First-principles data

[a learned potential, harmonic, on a structure that the potential relaxed and DFT didn't] ordered Cs0.5K0.5TaS3 in P3m1, No. 156, element: K: MLIP-predicted lowest ω_opt(Γ) (< 0 if imaginary) = -55 cm-1, highest Γ-point phonon frequency without LO-TO splitting (machine-learning potential) = 433 cm-1, phonon ω_min over cell-doubling q (ML potential, < 0 if imaginary) = -55 cm-1, largest imaginary phonon frequency from a machine-learning potential (given as negative, 0 if none) = -55 cm-1, highest phonon frequency from a machine-learned interatomic potential = 436 cm-1
[a learned potential, harmonic, on a structure that the potential relaxed and DFT didn't] Ba2ZnTeO6 in Fm-3m, No. 225: MLIP-predicted lowest ω_opt(Γ) (< 0 if imaginary) = 130 cm-1, highest Γ-point phonon frequency without LO-TO splitting (machine-learning potential) = 746 cm-1, phonon ω_min over cell-doubling q (ML potential, < 0 if imaginary) = 85 cm-1, largest imaginary phonon frequency from a machine-learning potential (given as negative, 0 if none) = 0 cm-1, highest phonon frequency from a machine-learned interatomic potential = 752 cm-1, mean phonon frequency ⟨ω⟩ (MLIP) = 313 cm-1
[a learned potential, harmonic, on a structure that the potential relaxed and DFT didn't] K3CuSi4 in Ama2: MLIP-predicted lowest ω_opt(Γ) (< 0 if imaginary) = 33 cm-1, highest Γ-point phonon frequency without LO-TO splitting (machine-learning potential) = 480 cm-1, phonon ω_min over cell-doubling q (ML potential, < 0 if imaginary) = 14 cm-1, largest imaginary phonon frequency from a machine-learning potential (given as negative, 0 if none) = 0 cm-1, highest phonon frequency from a machine-learned interatomic potential = 480 cm-1, mean phonon frequency ⟨ω⟩ (MLIP) = 177 cm-1
[a learned potential, harmonic, on a structure that the potential relaxed and DFT didn't] Ca2SiO4 in Pna2_1, No. 33: MLIP-predicted lowest ω_opt(Γ) (< 0 if imaginary) = 84 cm-1, highest Γ-point phonon frequency without LO-TO splitting (machine-learning potential) = 987 cm-1, phonon ω_min over cell-doubling q (ML potential, < 0 if imaginary) = 55 cm-1, largest imaginary phonon frequency from a machine-learning potential (given as negative, 0 if none) = 0 cm-1, highest phonon frequency from a machine-learned interatomic potential = 1037 cm-1, mean phonon frequency ⟨ω⟩ (MLIP) = 416 cm-1
[a learned potential, harmonic, on a structure that the potential relaxed and DFT didn't] Nb3Ge2 in P4/mbm, element: Ge: MLIP-predicted lowest ω_opt(Γ) (< 0 if imaginary) = 91 cm-1, highest Γ-point phonon frequency without LO-TO splitting (machine-learning potential) = 294 cm-1, phonon ω_min over cell-doubling q (ML potential, < 0 if imaginary) = 74 cm-1, largest imaginary phonon frequency from a machine-learning potential (given as negative, 0 if none) = 0 cm-1, highest phonon frequency from a machine-learned interatomic potential = 305 cm-1, mean phonon frequency ⟨ω⟩ (MLIP) = 191 cm-1
[a learned potential, harmonic, on a structure that the potential relaxed and DFT didn't] Mo2Tc3Ag3Zn4 in P4/mmm, No. 123: MLIP-predicted lowest ω_opt(Γ) (< 0 if imaginary) = 48 cm-1, highest Γ-point phonon frequency without LO-TO splitting (machine-learning potential) = 259 cm-1, phonon ω_min over cell-doubling q (ML potential, < 0 if imaginary) = 20 cm-1, largest imaginary phonon frequency from a machine-learning potential (given as negative, 0 if none) = 0 cm-1, highest phonon frequency from a machine-learned interatomic potential = 283 cm-1, mean phonon frequency ⟨ω⟩ (MLIP) = 150 cm-1
[a learned potential, harmonic, on a structure that the potential relaxed and DFT didn't] GdFeH4 in Cmcm, No. 63, element: H: MLIP-predicted lowest ω_opt(Γ) (< 0 if imaginary) = -301 cm-1, highest Γ-point phonon frequency without LO-TO splitting (machine-learning potential) = 2089 cm-1, phonon ω_min over cell-doubling q (ML potential, < 0 if imaginary) = -291 cm-1, largest imaginary phonon frequency from a machine-learning potential (given as negative, 0 if none) = -301 cm-1, highest phonon frequency from a machine-learned interatomic potential = 2089 cm-1
[PET-MAD, harmonic, on a structure that the potential relaxed and DFT didn't] ThWN3 in Pm-3m: MLIP-predicted lowest ω_opt(Γ) (< 0 if imaginary) = -65 cm-1, highest Γ-point phonon frequency without LO-TO splitting (machine-learning potential) = 754 cm-1, phonon ω_min over cell-doubling q (ML potential, < 0 if imaginary) = -278 cm-1, largest imaginary phonon frequency from a machine-learning potential (given as negative, 0 if none) = -278 cm-1, highest phonon frequency from a machine-learned interatomic potential = 982 cm-1